Computed values

Crystal & Symmetry & Case & Method & Result \\
\hline
beta′-MoO$_3$ & No. 14 & Na$_{Mo}$ (6-fold site), 1 in 8 & TASK & cell spin magnetic moment 5.002 μ_B; largest atomic spin magnetic moment 1.300 μ_B \\
Mg$_2$ScSbO$_6$ & No. 146 & - & r2SCAN meta-GGA & elastic stiffness constant C$_{11}$ 310 GPa; elastic stiffness constant C$_{12}$ 119 GPa; elastic stiffness constant C$_{13}$ 102 GPa; elastic stiffness constant C$_{33}$ 284 GPa; elastic stiffness constant C$_{44}$ 103 GPa; elastic stiffness constant C$_{14}$ 3.3 GPa \\
CaMg$_2$Au$_2$ & No. 139 & - & r2SCAN meta-GGA & ħω_p 6.05 eV; √⟨v_F²⟩ 8.70 ×10⁵ m/s; ρ$_{0λ}$ product 12.4 ×10⁻¹⁶ Ω m²; minimum plasma energy ħω_p 6.00 eV; plasma frequency along the direction where it is highest 6.16 eV; ρ$_{0λ}$ along the best axis 12.4 ×10⁻¹⁶ Ω m² \\
Y$_8$GeSe$_4$S$_3$ & No. 166 & - & r2SCAN meta-GGA & interband contribution to ε$_2$ at 3 eV 4.2; interband contribution to ε$_2$ at 5 eV 6.1 \\
TaVSe4 & C2/m & - & HSE06 hybrid DFT & calculated E$_g$ 0.00 eV \\
V2Ni3Ru3 & Pmmm & - & r2SCAN meta-GGA & average Bader charge of V 1.18 e; average Bader charge of Ni -0.29 e; average Bader charge of Ru -0.50 e \\
Al4SnO7 & Pmn21 & interstitial Co & r2SCAN, against HSE06's band edges & donor ionisation energy (E$_C$ − E$_D$) 1.33 eV; acceptor level above the VBM 4.52 eV; deepest defect level measured from the nearest band edge 1.87 eV \\
Ti$_4$WGa$_3$ & No. 139 & - & r2SCAN meta-GGA & DOS at the Fermi level 0.59 per eV per atom \\
VWRhPt & Pmmm & - & r2SCAN meta-GGA & Rh–Pt nearest-neighbor distance 2.70 Å; V–W nearest-neighbor distance 2.70 Å \\
Ba$_2$MgIn$_3$Ge$_4$ & No. 115 & - & r2SCAN meta-GGA & number of electrons in occupied 4s states per Ge atom 1.5; barycentre of the filled part of the Ge 4s band referenced to the Fermi energy -8.45 eV; number of electrons in occupied 4p states per Ge atom 3.3; barycentre of the filled part of the Ge 4p band referenced to the Fermi energy -2.80 eV \\
MgTaCo$_2$ & No. 123 & +1.6% biaxial strain in the (001) plane, other dimensions held & r2SCAN meta-GGA & average nearest-neighbor distance ⟨d$_{NN}$⟩ 2.632 Å; minimum first-shell distance around Mg 2.780 Å; maximum distance from Mg to its first-shell neighbors 3.101 Å \\
GaPbIO$_6$ & No. 149 & - & DFT (PBEsol) & calculated direct band gap 1.950 eV \\